{"compound": "TmRuGa3", "space_group": "Pm-3m", "method": "r2SCAN", "B_0 [GPa]": 126}
{"compound": "Zn2Ge2AsP3", "space_group": "C2", "method": "r2SCAN", "volume [A^3/atom]": 20.5}
{"compound": "KLiBaCaH6(100)", "space_group": "F-43m", "method": "r2SCAN", "E_surf [J/m2]": 0.38}
{"compound": "orthorhombic HfSi(210) contact to orthorhombic AlGaN2(100) [wurtzite (11-20)]", "method": "r²SCAN+rVV10 with HSE06 band edges", "remark": "this method failed a lab check: a barrier's change between two metals on one substrate", "n-type Schottky barrier height [eV]": 1.67, "p-type Schottky barrier height [eV]": 2.71}
{"compound": "Si2TiS3Se3", "space_group": "P3m1", "method": "r²SCAN+D3(BJ)", "lowest ω_opt(Γ) (< 0 if imaginary) [cm^-1]": 25.99}
{"compound": "melt-quenched amorphous 46.8B2O3·38.7SiO2·14.5Y2O3", "method": "r²SCAN+rVV10", "remark": "a learned potential made the glass", "harmonic heat capacity at 100 K [J/g·K]": 0.262, "harmonic heat capacity at 150 K [J/g·K]": 0.394, "harmonic heat capacity at 200 K [J/g·K]": 0.506, "harmonic heat capacity at 250 K [J/g·K]": 0.602, "harmonic heat capacity at 300 K [J/g·K]": 0.684, "harmonic heat capacity at 400 K [J/g·K]": 0.812}
{"compound": "Ni3Rh2", "space_group": "I4/mmm", "method": "r2SCAN", "average QTAIM atomic volume of Ni [Å3]": 10.7, "average QTAIM atomic volume of Rh [Å3]": 14.2}
{"compound": "Mg30CoCrO32", "space_group": "P4/mmm", "method": "r²SCAN+U shifted to the HSE06 gap", "n_⊥c (λ = 589 nm)": 1.77, "n_c(589 nm)": 1.75}
{"compound": "Li4CrGeO6", "space_group": "C2", "method": "r²SCAN+U shifted to the HSE06 gap", "RI (long-wavelength limit)": 1.99, "high-frequency dielectric constant ε_∞": 3.96, "index of refraction at 589 nm": 2.08, "birefringence Δn at long wavelengths": 0.168, "refractive-index anisotropy at 589 nm": 0.232, "direct optical absorption onset E_onset at 1 μm⁻¹ [eV]": 2.57}
{"compound": "CeMo2SbO9", "space_group": "C2/c", "method": "r²SCAN+U shifted to the HSE06 gap", "RI (long-wavelength limit)": 1.95, "high-frequency dielectric constant ε_∞": 3.82, "index of refraction at 589 nm": 2.01, "birefringence Δn at long wavelengths": 0.026, "refractive-index anisotropy at 589 nm": 0.032, "reciprocal dispersive power": 22}
{"compound": "MnFeGa", "space_group": "P63/mmc", "method": "r2SCAN", "total magnetic moment per atom [Bohr magnetons per atom]": 1.96}
{"compound": "ordered Ba0.75Ca0.25", "space_group": "Fm-3m", "system": "in the unit cell of Ba3Sr", "method": "AM05", "D(E) averaged from about 0.2 eV below to about 0.2 eV above E_F [states/eV per atom]": 1.677}
{"compound": "NiPdGaF6", "space_group": "C2/c", "system": "300 K", "method": "r²SCAN+U", "median speed of heat-carrying phonons along the highest-κ direction [km/s]": 1.5, "median lifetime of phonons carrying heat along the best-conducting direction [ps]": 8.2}
{"compound": "MgCrF5", "space_group": "Immm", "method": "r²SCAN+U", "E(VB) − E(VB−1) in the spin channel of the valence-band maximum [eV]": 0.00}
{"compound": "Tl3Dy2AcTe6", "space_group": "C2/m", "method": "r²SCAN+rVV10", "remark": "4f levels left out", "energy above the convex hull [meV/atom]": 18, "mass density [g/cm3]": 7.46, "formation energy E_f calculated with spin–orbit coupling (SOC) [eV per atom]": -1.215}
{"compound": "TaVGaC", "space_group": "P63mc", "method": "r2SCAN", "μ_0M [T]": 0.071, "spin polarization at the Fermi level [%]": -12}
{"compound": "Y6PdAs2Se3", "space_group": "C2/m", "method": "r2SCAN", "principal EFG component V_zz at the As site [×10²¹ V/m²]": 1.03, "EFG asymmetry parameter η at the As site": 0.99, "magnitude of the As quadrupole coupling constant [MHz]": 7.72, "position of the highest-frequency peak in the arsenic NQR spectrum [MHz]": 4.45}
{"compound": "LaCeSe2F2", "space_group": "P4mm", "method": "r2SCAN", "average electron effective mass [m_0]": 0.59}
{"compound": "Hf2CS", "space_group": "R3m", "method": "r2SCAN", "bare plasma frequency ω_pl [eV]": 1.67, "RMS Fermi velocity [×10⁵ m/s]": 4.27, "ρ·λ [×10⁻¹⁶ Ω m²]": 80.5, "ω_p,min [eV]": 1.31, "largest principal plasma frequency [eV]": 1.82, "ρλ along the most favorable axis [×10⁻¹⁶ Ω m²]": 69.3}
{"compound": "In3Ga3Al2P8", "space_group": "Pmm2", "system": "Si_P center (next to 1 Al, 1 Ga and 2 In), 1 in every 16 substituted", "method": "HSE06", "calculated widest DOS gap near the Fermi level E_F [eV]": 1.469, "calculated ε(lowest unoccupied) − ε(highest occupied) [eV]": 0.000}
{"compound": "TiS3", "system": "neutral Ti_S center (4-fold site) in a sheet, 32 atoms/cell", "method": "HSE06", "remark": "doubtful", "conduction band minimum below the vacuum level [eV]": 5.70}
{"compound": "Y2Cu2Sn", "space_group": "Cmmm", "method": "PBEsol", "lowest ω_opt(Γ) (< 0 if imaginary) [cm^-1]": 86.17, "electron-phonon interaction constant lambda": 0.538, "electron MFP at 300 K [nm]": 4.116}
{"compound": "Ge2Si3", "space_group": "C2/c", "system": "(001) surface, 9.3 Å film, hydrogen-capped", "method": "HSE06", "calculated energy gap [eV]": 2.01}
{"compound": "RbKReH9", "space_group": "Pnma", "method": "r2SCAN", "formation enthalpy [eV per atom]": -0.31}